Computed values

Task: estimate the LDA result for simple cubic bismuth.
Answer: volume of the conventional unit cell 32.80 Å³, number of atoms in the cell 1 and volume per atom 32.80 Å³

Task: estimate the r²SCAN result for Ag6Ga2Al3 (space group No. 166).
Answer: unit cell volume (hexagonal axes, Z = 3) 550.8 Å³

Q: What does GGA-PBEsol give for Sc3YAl2N6 (space group No. 8)?
A: The unit cell volume is 311.5 Å³ and the number of atoms in the cell is 24.

Task: estimate the GFN1-xTB (tight binding) result for α-tin (space group No. 227).
Answer: cell volume (8 atoms) 275.4 Å³ and volume per atom 34.42 Å³

Task: estimate the r²SCAN result for Mn2Nb5O4 (space group No. 139).
Answer: unit cell volume (22 atoms) 269.9 Å³

Task: estimate the r²SCAN result for VWB2 (space group Amm2).
Answer: unit cell volume (8 atoms) 77.28 Å³ and volume per atom 9.660 Å³

Q: What does SevenNet-0 (machine-learned potential) give for KNaBi2O6 (space group No. 146)?
A: The cell volume (hexagonal axes) is 497.2 Å³ and the number of formula units Z is 3.

Task: estimate the PET-OMat-S (machine-learned potential) result for Cu2Ru2AsSb (space group No. 99).
Answer: unit cell volume 98.68 Å³ and number of atoms in the cell 6

Task: estimate the HSE result for PtGeTe (space group P213).
Answer: cell volume (Z = 4) 245.3 Å³

Q: What does GGA-PBEsol give for Ba2Sr2PdAu3 (space group No. 25)?
A: The unit cell volume is 236.8 Å³, the number of atoms in the cell is 8 and the volume per atom is 29.60 Å³.

Q: What does r²SCAN give for Ca6Zn5Sn (space group No. 71)?
A: The unit-cell volume is 601.5 Å³ and the number of formula units Z is 2.

Task: estimate the r2SCAN+rVV10 result for defect chalcopyrite zinc indium selenide.
Answer: conventional cell volume 375.1 Å³ and number of atoms in the cell 14

Q: What does r²SCAN give for Fe3RuO6 (space group No. 146)?
A: The unit-cell volume (hexagonal axes) is 304.2 Å³ and the number of formula units Z is 3.

Task: estimate the r²SCAN result for Hf2Co3Ru (space group No. 166).
Answer: volume of the conventional unit cell (hexagonal axes) 259.2 Å³, number of formula units Z 3 and volume per atom 14.40 Å³

Task: estimate the HSE result for Hf5In (space group No. 189).
Answer: cell volume V 134.2 Å³ and number of atoms in the cell 6

Task: estimate the LDA result for Cu2ZnCl4 (space group P-42m).
Answer: unit-cell volume 136.8 Å³ and number of atoms in the cell 7